First-principles data

Gd0.5Y1.5Ti2O7 (Fd-3m), random alloy | r2SCAN meta-GGA | ⟨d_NN(Gd–O)⟩ 2.43 Å | ⟨d_NN(Y–O)⟩ 2.41 Å
Co0.5Ni1.5MnGa (Fm-3m, No. 225), randomly mixed alloy | r2SCAN meta-GGA | ⟨d_NN(Co–Mn)⟩ 2.49 Å | ⟨d_NN(Co–Ga)⟩ 2.49 Å | ⟨d_NN(Ni–Mn)⟩ 2.50 Å | ⟨d_NN(Ni–Ga)⟩ 2.50 Å
Cd0.75Cr0.25Se (P63mc, No. 186), randomly mixed alloy | r²SCAN+rVV10 | ⟨d_NN(Cd–Se)⟩ 2.64 Å | ⟨d_NN(Cr–Se)⟩ 2.51 Å
Pb0.743Ca0.257Te (Fm-3m, No. 225), randomly mixed alloy | r²SCAN+rVV10 | ⟨d_NN(Pb–Te)⟩ 3.24 Å | ⟨d_NN(Ca–Te)⟩ 3.20 Å
Mg0.886Zn0.114Te (P63mc, No. 186), randomly mixed alloy | r²SCAN+rVV10 | ⟨d_NN(Mg–Te)⟩ 2.79 Å | ⟨d_NN(Zn–Te)⟩ 2.66 Å